First-principles data

| formula | space group | system | method | remark | result |
|---|---|---|---|---|---|
| triclinic C2H5KN3O4PS | P-1 | neutral H-site vacancy, Wyckoff 2i, x = 0.46, y = 0.91, z = 0.88, hydrogen-rich growth | r2SCAN+rVV10 | - | unrelaxed defect formation energy 3.26 eV; change in total magnetization 1 Bohr magnetons |
| tetragonal BaHfN2 | P4/nmm | bands: hse06, direction: fastest, kelvin: 300, field: 100, length: 50, screening: 0.0295 | ensemble Monte Carlo (on r2SCAN's valleys corrected by HSE06, with an input set by hand) | with an input chosen by hand | peak drift velocity vp of electrons 1.80 10⁷ cm/s; field required for 90% of maximum electron velocity 75 kV/cm; electron peak-velocity field 130 kV/cm; drop in electron drift velocity from its peak to its value at twice the peak field 20 %; electron drift velocity vd at E = 100 kV/cm 1.76 10⁷ cm/s; average energy per electron in an electric field of 100 kV/cm 0.133 eV |
| trigonal BaMg2Sb2 | P-3m1 | K on the Ba site | DD-RSH-CAM | - | (0/−) level relative to the valence band maximum 0.03 eV; (0/−) level's depth below the conduction band minimum 1.43 eV |
| cubic GaP(110) covered by tetragonal TaMoN(001) | - | - | r2SCAN+rVV10 | - | shortest distance across the interface 2.65 Å; interface dipole -2.37 eV |